[BEEF-vdW] TaTiSi2P2 (P4mm): unit cell volume (6 atoms) = 89.53 Å³
[DFT-PBEsol] CaZr2TeO8 (Cmmm): unit cell volume = 305.8 Å³, number of formula units Z = 2
[SevenNet-l3i5 (machine-learned potential)] m-HfO2: unit cell volume = 140.3 Å³, number of atoms in the cell = 12, volume per atom = 11.69 Å³
[DFT (LDA)] 1T-TaSe2: unit cell volume (Z = 1) = 62.08 Å³, volume per atom = 20.69 Å³